DFT results

Q: What does GGA-PBEsol give for BaSrZnP2 (Cmc21)?
A: The min. optical phonon freq. at Γ (imag. as negative) is 63.86 cm-1.

Task: estimate the LDA result for InCu (P6_3/mmc, #194) (at 10 GPa).
Answer: min. optical phonon freq. at Γ (imag. as negative) 131.4 cm-1

Task: estimate the SevenNet-l3i5 (machine-learned potential) result for Mg6AgSn (P4/mmm, #123).
Answer: min. optical phonon freq. at Γ (imag. as negative) 52.31 cm-1

Q: What does PET-MAD-S 1.6+D3(BJ) (machine-learned potential) give for CsSnGaF6 (P1) (-1.2% uniaxial strain along [001]) (remark: doubtful: this method may have relaxed the cell to another structure than the given one)?
A: The min. optical phonon freq. at Γ (imag. as negative) is 36.31 cm-1.

Q: What does BEEF-vdW give for MgAu2SiSe4 (I-42m, #121)?
A: The min. optical phonon freq. at Γ (imag. as negative) is -38.79 cm-1.

Q: What does r²SCAN give for CdSnS2 (C2/m, #12) (+2.4% biaxial strain in the (001) plane)?
A: The min. optical phonon freq. at Γ (imag. as negative) is -50.80 cm-1.

Q: What does PET-OMat-S (machine-learned potential) give for Pd4Ge (Cmmm)?
A: The min. optical phonon freq. at Γ (imag. as negative) is 96.08 cm-1.

Task: estimate the PET-OMat-S (machine-learned potential) result for D022 NbGa3 (+1.6% uniaxial strain along [001]).
Answer: min. optical phonon freq. at Γ (imag. as negative) 81.71 cm-1

Task: estimate the r²SCAN result for InAl2N3 (Imm2).
Answer: min. optical phonon freq. at Γ (imag. as negative) 169.1 cm-1, lattice thermal conductivity at 300 K, averaged over x, y and z 83.92 W/(m·K) and orientation-averaged phonon thermal conductivity at 300 K for isotopically pure material 84.34 W/(m·K)

Task: estimate the HSE06 result for La3AuS6 (P-1, #2) (-3.6% biaxial strain in the (001) plane, other dimensions held).
Answer: min. optical phonon freq. at Γ (imag. as negative) 29.92 cm-1

Q: What does r²SCAN give for Ga5Al3Sb4As4 (Amm2, #38) (-1.5% uniaxial strain along [100])?
A: The min. optical phonon freq. at Γ (imag. as negative) is 51.77 cm-1.

Task: estimate the GGA-PBEsol result for Mg2Cd3Se3Te2 (R3m, #160) (-3.6% uniaxial strain along [0001]).
Answer: min. optical phonon freq. at Γ (imag. as negative) 21.00 cm-1

Q: What does GGA-PBEsol give for Rh2AgIn3 (P4/mmm, #123)?
A: The min. optical phonon freq. at Γ (imag. as negative) is 59.32 cm-1, the basal-plane resistivity due to electron-phonon scattering at 300 K is 20.13 μΩ cm, the 300 K lattice-scattering resistivity along c is 15.64 μΩ cm, the electron-phonon interaction constant lambda is 0.401 and the electron mean free path λ (300 K) is 8.530 nm.

Task: estimate the PET-MAD-S 1.6 (machine-learned potential) result for Pb3SnSSe3 (Cm, #8).
Answer: min. optical phonon freq. at Γ (imag. as negative) 32.86 cm-1

Task: estimate the r²SCAN result for KCaBr3 (Cmcm) (-2.25% biaxial strain in the (001) plane, other dimensions held).
Answer: min. optical phonon freq. at Γ (imag. as negative) 42.99 cm-1

Task: estimate the non-SCC DFTB (tight binding) result for Si5C3 (R3m, #160) (-2% uniaxial strain along [0001]) (remark: doubtful: it relaxed to a cell whose proportions differ from the given one's by over 8%).
Answer: min. optical phonon freq. at Γ (imag. as negative) 115.9 cm-1